With SevenNet-l3i5 (machine-learned potential), we obtain for GaAlAs2 [Pmn21, No. 31] a unit cell volume of 190.2 Å³ and a number of formula units Z of 2.
With PBEsol, we obtain for Ru2Cu [P-6m2, No. 187] a unit cell volume of 77.59 Å³, a number of formula units Z of 2 and a volume per atom of 12.93 Å³.
Calculations on ZnMn2Se4 [Fd-3m] with CHGNet 0.3.0 (machine-learned potential) yield a volume of the conventional unit cell (56 atoms) of 1225 Å³.
With PBEsol, we obtain for Be4Se3O [P-43m, No. 215] a cell volume (Z = 1) of 111.0 Å³.
With M06-SX, we obtain for La2Hf2O7 [C2/m] a unit cell volume (22 atoms) of 396.7 Å³.
Calculations on Ni9ZnSn2 [P4/mmm, No. 123] with r2SCAN yield a conventional cell volume (12 atoms) of 144.6 Å³.
Calculations on Ni6RuPt [P4/mmm, No. 123] with r2SCAN yield a unit-cell volume (8 atoms) of 94.16 Å³ and a volume per atom of 11.77 Å³.
With PBEsol+D3(BJ), we obtain for cubic cuprous sulfide a unit-cell volume (Z = 4) of 158.7 Å³ and a volume per atom of 13.22 Å³.
Calculations on Cs5GeSb2As [Pnma, No. 62] with HSE06 yield a unit cell volume of 1652 Å³ and a number of formula units Z of 4.
With r2SCAN+D4, we obtain for CdCl2 [I41/amd] a unit cell volume (12 atoms) of 313.7 Å³ and a volume per atom of 26.14 Å³.
Calculations on cubic trizirconium tetranitride with r2SCAN yield a volume of the conventional unit cell (Z = 4) of 311.1 Å³.
With EAM (force field), we obtain for NiAg4Cu2 [I4/mmm, No. 139] a cell volume V of 230.3 Å³ and a number of formula units Z of 2.